At the r2SCAN level, Pr4N2Se3 (space group C2/c) shows a stiffness matrix element C11 of 123 GPa, a stiffness matrix element C12 of 43.3 GPa, a stiffness matrix element C13 of 46.6 GPa, a stiffness matrix element C22 of 136 GPa, a stiffness matrix element C23 of 49.5 GPa and a stiffness matrix element C33 of 92.9 GPa.
According to r2SCAN, LaCuHf2N4 (space group Cmcm) has a stiffness matrix element C11 of 435 GPa, a stiffness matrix element C12 of 106 GPa, a stiffness matrix element C13 of 94.0 GPa, a stiffness matrix element C22 of 414 GPa, a stiffness matrix element C23 of 117 GPa and a stiffness matrix element C33 of 362 GPa.
At the r2SCAN level, PbCu3V2O8Cl2 (space group Ibam) shows a stiffness matrix element C44 of 32.4 GPa, a stiffness matrix element C55 of 55.6 GPa and a stiffness matrix element C66 of 32.0 GPa.
According to r2SCAN, La2Ga (space group Pnma) has a stiffness matrix element C11 of 68.3 GPa, a stiffness matrix element C12 of 23.9 GPa, a stiffness matrix element C13 of 25.3 GPa, a stiffness matrix element C22 of 67.1 GPa, a stiffness matrix element C23 of 36.1 GPa and a stiffness matrix element C33 of 68.6 GPa.
According to r²SCAN+U, Fe4O5F3 (space group P1) has a stiffness matrix element C24 of -1.1 GPa, a stiffness matrix element C25 of -0.6 GPa, a stiffness matrix element C26 of 0.9 GPa, a stiffness matrix element C34 of -1.3 GPa, a stiffness matrix element C35 of -55.9 GPa and a stiffness matrix element C36 of -0.4 GPa.
According to r2SCAN, Sr2Sb2O2S3 (space group C2/m) has a stiffness matrix element C11 of 74.7 GPa, a stiffness matrix element C12 of 34.2 GPa, a stiffness matrix element C13 of 29.4 GPa, a stiffness matrix element C22 of 113 GPa, a stiffness matrix element C23 of 23.3 GPa and a stiffness matrix element C33 of 88.1 GPa.
According to r2SCAN, Mg4AgGa (space group C2/m) has a stiffness matrix element C46 of -2.3 GPa.
At the r2SCAN level, CaPtBi (space group Pnma) shows a stiffness matrix element C44 of 33.0 GPa, a stiffness matrix element C55 of 29.8 GPa and a stiffness matrix element C66 of 23.2 GPa.
At the r2SCAN level, K2Pt(NO2)4Cl2 (space group P21/c) shows a stiffness matrix element C44 of 5.5 GPa, a stiffness matrix element C55 of 10.6 GPa, a stiffness matrix element C66 of 1.4 GPa, a stiffness matrix element C15 of 1.2 GPa, a stiffness matrix element C25 of 1.3 GPa and a stiffness matrix element C35 of -0.8 GPa.
According to r2SCAN, ScCuAl2 (space group Cmcm) has a stiffness matrix element C44 of 69.5 GPa, a stiffness matrix element C55 of 111 GPa and a stiffness matrix element C66 of 62.9 GPa.
According to r2SCAN, TiNiRhAu (space group Pmmm) has a stiffness matrix element C44 of 118 GPa, a stiffness matrix element C55 of 138 GPa and a stiffness matrix element C66 of 129 GPa.
At the r2SCAN level, Ca5TaN5 (space group Pbcm) shows a stiffness matrix element C44 of 51.9 GPa, a stiffness matrix element C55 of 50.9 GPa and a stiffness matrix element C66 of 26.8 GPa.
At the r2SCAN level, CaCoZn (space group Cm) shows a stiffness matrix element C46 of 3.7 GPa.
According to r2SCAN, Ag4ScF7 (space group C2/m) (remark: elastically unstable) has a stiffness matrix element C44 of 2.2 GPa, a stiffness matrix element C55 of 7.1 GPa, a stiffness matrix element C66 of -32.0 GPa, a stiffness matrix element C15 of -2.6 GPa, a stiffness matrix element C25 of -4.6 GPa and a stiffness matrix element C35 of -12.4 GPa.
According to r²SCAN+rVV10, C6H8Ag2N4O6S (space group P-1) has a stiffness matrix element C44 of 6.3 GPa, a stiffness matrix element C55 of 15.4 GPa, a stiffness matrix element C66 of 10.9 GPa, a stiffness matrix element C14 of 2.2 GPa, a stiffness matrix element C15 of 4.5 GPa and a stiffness matrix element C16 of 7.3 GPa.
At the r²SCAN+rVV10 level, (NF4)(BF4) (space group Pbcm) shows a stiffness matrix element C11 of 19.6 GPa, a stiffness matrix element C12 of 16.4 GPa, a stiffness matrix element C13 of 15.1 GPa, a stiffness matrix element C22 of 34.8 GPa, a stiffness matrix element C23 of 23.2 GPa and a stiffness matrix element C33 of 29.3 GPa.
At the r²SCAN+rVV10 and r²SCAN level, CaNb2F12 (space group C2) shows a stiffness matrix element C44 of 8.3 GPa, a stiffness matrix element C55 of 15.6 GPa, a stiffness matrix element C66 of 9.9 GPa, a stiffness matrix element C15 of 4.2 GPa, a stiffness matrix element C25 of -4.2 GPa and a stiffness matrix element C35 of 0.3 GPa.
According to r²SCAN+U, KTi(SO4)2·H2O (space group P2_1/m) has a stiffness matrix element C44 of 21.5 GPa, a stiffness matrix element C55 of 20.5 GPa, a stiffness matrix element C66 of 24.9 GPa, a stiffness matrix element C15 of -2.7 GPa, a stiffness matrix element C25 of 6.9 GPa and a stiffness matrix element C35 of 3.5 GPa.
According to r2SCAN, Ni5Cu2Zn2 (space group C2/m) has a stiffness matrix element C46 of 0.0 GPa.
According to r²SCAN+rVV10, CsOsH2Br8 (space group P-1) has a stiffness matrix element C44 of 7.1 GPa, a stiffness matrix element C55 of 6.2 GPa, a stiffness matrix element C66 of 6.3 GPa, a stiffness matrix element C14 of -0.2 GPa, a stiffness matrix element C15 of -1.8 GPa and a stiffness matrix element C16 of -0.1 GPa.
At the r2SCAN level, MgRuZn4 (space group Immm) shows a stiffness matrix element C11 of 238 GPa, a stiffness matrix element C12 of 71.3 GPa, a stiffness matrix element C13 of 93.5 GPa, a stiffness matrix element C22 of 213 GPa, a stiffness matrix element C23 of 41.3 GPa and a stiffness matrix element C33 of 222 GPa.
According to r2SCAN, Ba2AgAu2 (space group C2/m) has a stiffness matrix element C11 of 55.4 GPa, a stiffness matrix element C12 of 29.3 GPa, a stiffness matrix element C13 of 23.2 GPa, a stiffness matrix element C22 of 61.1 GPa, a stiffness matrix element C23 of 28.2 GPa and a stiffness matrix element C33 of 48.1 GPa.
At the r²SCAN+U level, CuFeP2O7 (space group P1) shows a stiffness matrix element C45 of -5.6 GPa, a stiffness matrix element C46 of 0.1 GPa and a stiffness matrix element C56 of -6.0 GPa.
At the r2SCAN level, Ag4SF (space group P-1) shows a stiffness matrix element C11 of 73.3 GPa, a stiffness matrix element C12 of 56.8 GPa, a stiffness matrix element C13 of 56.7 GPa, a stiffness matrix element C22 of 114 GPa, a stiffness matrix element C23 of 74.4 GPa and a stiffness matrix element C33 of 93.1 GPa.
According to r2SCAN, SrMgPd2Zn (space group I-4m2) has a stiffness matrix element C11 of 93.2 GPa, a stiffness matrix element C12 of 45.4 GPa, a stiffness matrix element C13 of 63.5 GPa, a stiffness matrix element C33 of 98.7 GPa, a stiffness matrix element C44 of 28.8 GPa and a stiffness matrix element C66 of 24.0 GPa.
According to r2SCAN, InGeF7 (space group P21) has a stiffness matrix element C46 of 7.9 GPa.
At the r2SCAN level, Ta3S4 (space group P63/m) shows a stiffness matrix element C11 of 148 GPa, a stiffness matrix element C12 of 48.5 GPa, a stiffness matrix element C13 of 90.6 GPa, a stiffness matrix element C33 of 215 GPa and a stiffness matrix element C44 of 77.7 GPa.
At the r2SCAN level, BiCuO2 (space group C2/m) shows a stiffness matrix element C11 of 128 GPa, a stiffness matrix element C12 of 34.0 GPa, a stiffness matrix element C13 of 33.5 GPa, a stiffness matrix element C22 of 107 GPa, a stiffness matrix element C23 of 33.2 GPa and a stiffness matrix element C33 of 64.3 GPa.
According to r2SCAN, La2Au (space group Pnma) has a stiffness matrix element C11 of 54.2 GPa, a stiffness matrix element C12 of 34.7 GPa, a stiffness matrix element C13 of 40.4 GPa, a stiffness matrix element C22 of 67.1 GPa, a stiffness matrix element C23 of 38.0 GPa and a stiffness matrix element C33 of 64.2 GPa.
According to r2SCAN, Sc2CoIr (space group Fm-3m) has a stiffness matrix element C11 of 233 GPa, a stiffness matrix element C12 of 91.5 GPa and a stiffness matrix element C44 of 72.0 GPa.
At the r2SCAN level, barytocalcite barium calcium carbonate shows a stiffness matrix element C44 of 33.9 GPa, a stiffness matrix element C55 of 23.8 GPa, a stiffness matrix element C66 of 30.5 GPa, a stiffness matrix element C15 of 1.2 GPa, a stiffness matrix element C25 of -5.8 GPa and a stiffness matrix element C35 of -6.7 GPa.
According to r2SCAN, Ba2RhAg (space group P21/m) has a stiffness matrix element C11 of 39.9 GPa, a stiffness matrix element C12 of 23.9 GPa, a stiffness matrix element C13 of 18.5 GPa, a stiffness matrix element C22 of 43.9 GPa, a stiffness matrix element C23 of 23.0 GPa and a stiffness matrix element C33 of 50.3 GPa.